Simulation summary

melt-quenched amorphous GeSbTe (atomic ratio Ge:Sb:Te = 13:8:79) by r2SCAN+rVV10 (remark: a learned potential made the glass; its conductivities tend to be high) => Cahill minimum lattice thermal conductivity at room temperature 0.23 W/m-K, glass-limit thermal conductivity from Cahill's formula for T ≫ ΘD 0.23 W/m-K, longitudinal elastic wave speed 2.17 km s⁻¹, transverse acoustic velocity 1.14 km s⁻¹